HSE gives Ca2In2Se5 (P-3m1) a computed smallest direct gap of 1.02 eV.

r2SCAN+rVV10 with HSE06 band edges gives a Pm3̄m LaZn(110)/Pnma Sr₃SiO(100) Schottky contact (remark: this method failed a lab check: a barrier's change between two metals on one substrate) a Schottky barrier height for electrons of 0.638 eV and a Schottky barrier height for holes of 0.0457 eV.

r2SCAN+rVV10 gives Ca2AgSb (Fm-3m) a percentage of solar radiation absorbed by an opaque slab of 49 %, a visible light transmission (VLT) through a 10 nm film of 39 % and a mean imaginary part of the interband dielectric function from 800 to 2500 nm of 39.

evGW@r2SCAN predicts that ordered K₂Se₀.₅Te₀.₅ (P4/mmm, tetragonal) has a computed minimum direct energy gap of 4.446 eV.

r²SCAN predicts that NbY₅N₆ (C2/m, monoclinic) has a mean Y Bader volume of 12.9 Å^3, a mean Nb Bader volume of 11.8 Å^3 and a mean N Bader volume of 14.7 Å^3.

HISS gives the (110) surface of Sc3PtNi2 (P4/mmm) (9.0 Å film) a computed energy band gap of 0.0 eV.

r²SCAN gives Sn₂Fe₁₀V₂Ti₃Ge₂Sb (I4/mmm, tetragonal) a density of 8.18 g/cm3, a decomposition energy (negative if stable) of 146 meV/atom, a cohesive energy per atom of 4.46 eV/atom and a total DOS at the Fermi energy of 0.46 per eV per atom.

r2SCAN+U predicts that Li5Fe4Si6O20 (P1) has an enthalpy of formation of -2.5 eV/atom.

a dielectric-dependent hybrid + SOC predicts that the junction between SrTiO₃ and KNbO₃, (001) orientation, at the in-plane lattice constant of KTaO₃ has a hole barrier from SrTiO₃ into KNbO₃ of 0.210 eV, a computed energy gap of SrTiO₃ of 3.371 eV and a computed energy gap of KNbO₃ of 2.902 eV.

r²SCAN gives Sc₅MgN₆(131) surface (C2/m, monoclinic) (top layer Sc5MgN6, then Sc5MgN6) a surface energy of 1.3 J m-2.

r2SCAN+U predicts that Cs₃V₄O₁₄Te₂Cl (Pnnm, orthorhombic) has a TMF of 16 K, a Curie–Weiss temperature of -16 K, a bandwidth of the spin-wave dispersion of 8.3 meV and a max. magnon speed of 6.7 km s⁻¹.

r²SCAN gives Al₅Pd₂Sr (Immm, orthorhombic) a modulus of elasticity in shear of 48.1 GPa, an E-modulus of 121 GPa, a transverse contraction ratio of 0.26, a density of 4.78 g/cm3, a bulk modulus B of 83.1 GPa and a universal anisotropy index (5G_V/GR + KV/KR − 6) of 0.11.

MS-PBEl gives SnCd₃Se₄ (Pm3̄m, cubic) an enthalpy of formation of -0.4 eV/atom.

r²SCAN gives PtNi₆Hf₂ (C2/m, monoclinic) a L* value of 80, a CIELAB a* (+ red, − green) of 2, a CIELAB yellow-blue coordinate b* of 0.00 and a CIELAB chroma C* of 2.

HSE gives V₂CdBaO₇ (Pnma, orthorhombic) a computed smallest direct gap of 4.72 eV and a computed energy gap including spin-orbit interaction of 4.72 eV.

r2SCAN+rVV10 predicts that LuLi₃At₆ (C2, monoclinic) has a mean atomic volume of 35 Å3/atom.

r²SCAN gives Co5Al3 (Cmmm) a maximum atomic magnetic moment μ_max of 2.22 Bohr magnetons, a Js of 0.76 T, an unsigned degree of spin polarisation at EF of 83 % and a min(E_non-FM) − EFM of 58 meV per magnetic atom.

r2SCAN+rVV10 shifted to the HSE06 gap predicts that PtNa₂Br₆ (R3̄, rhombohedral) has a long-wavelength refractive index of 2.16, an optical permittivity ε_opt of 4.67, a 589 nm refractive index of 2.35, a Δn (long-wavelength limit) of 0.031, a birefringence at a wavelength of 589 nm of 0.052 and a νd of 6.3.

r²SCAN predicts that a Ga-on-Zr substitution in glassy Zr–O (33.3 at.% Zr and 66.7 at.% O) (mean over sites, Fermi level at the valence band's top, against α-Ga and ω-Zr) (remark: the same calculation in HSE06 failed its lab check; a learned potential made the glass) has a formation energy for q = 0 of 7.29 eV, a formation energy for q = -1 of 7.60 eV, a formation energy for q = -2 of 11.52 eV and a formation energy for q = -3 of 15.07 eV.

r²SCAN predicts that Li3Mn2PuS6 (C2/m) has a Fermi-level density of states g(EF) in the presence of SOC of 0.44 per eV per atom.

r²SCAN gives PbSnCs₂Se₆ (P1, triclinic) a computed energy band gap of 0.6 eV.

LMBJ gives ordered NaSe₀.₅S₀.₅ (P6₃mc, hexagonal) a computed minimum direct energy gap of 2.198 eV.

DFT-LDA predicts that Sn₂AgTe₃ (Immm, orthorhombic) (+2% uniaxial strain along [010]) has a mean atomic volume of 28 Å3/atom.

In experiments on bulk SnAg3 (Pmmn), the band gap is 0 eV (a metal, no gap). HSE predicts that SnAg₃(100) surface (Imm2, orthorhombic) (6.3 Å film) has a computed energy band gap of 0.0 eV.

HSE gives V₂MnO₆ (C2/c, monoclinic) an optical permittivity ε_opt of 4.11, a refr. index of 2.03, an optical birefringence of 0.045, an optical reflectivity at photon energies below Eg of 0.115 and an electronic polarizability αe of 15.4 Å³ per formula unit.

r²SCAN predicts that CuEuAs(0001) surface (P6₃/mmc, hexagonal) (top layer half a plane of Eu, then CuAs) has a surface energy of 1.1 J m-2.

r²SCAN predicts that NiSi₀.₅Ge₀.₅(101̄)/Si₀.₅Ge₀.₅(111) contact with Pt_Ni at the interface (1.88×10¹⁴ per cm²) (remark: an idealized interface; this method failed its lab check) has an n-type Schottky barrier height of 0.32 eV and a valence-band Schottky barrier of 0.28 eV.

r²SCAN predicts that tetragonal W₂GdNaO₈ (I4̄, tetragonal) has a dE_g/dP of 5.2 meV/GPa, a computed band gap volume deformation potential of -0.43 eV, a computed derivative of the smallest direct gap with respect to ln V of -0.32 eV, a d ln M/d ln V of 0.01 and a bulk modulus B of 82.4 GPa.

r2SCAN+rVV10 predicts that C16H13ClFN3O2S (P-1) has an E above hull of 350 meV/atom, a cohesive energy per atom of 4.96 eV/atom and a density of 1.59 g/cm3.

r2SCAN+rVV10 predicts that CuPI₅ (P1, triclinic) has a density of 4.77 g/cm3, a decomposition energy (negative if stable) of 39 meV/atom, a cohesive energy per atom of 2.21 eV/atom and a total DOS at the Fermi energy of 0.64 per eV per atom.

r2SCAN+U gives MnVP₂O₈F₂ (P1̄, triclinic) a Pugh ratio (K/G) of 1.50, a longitudinal acoustic velocity of 5.80 km s⁻¹, a transverse sound velocity of 3.44 km s⁻¹, an average sound velocity of 3.81 km s⁻¹, a Debye temperature (ΘD) of 497 K and a κ_min of 1.4 W/(m·K).

r²SCAN gives HfInS₂ (R3m, rhombohedral) an optical reflectivity R at 450 nm of 38 %, an optical reflectivity R at 550 nm of 14 %, an optical reflectivity R at 633 nm of 45 % and an optical reflectivity R at 650 nm of 49 %.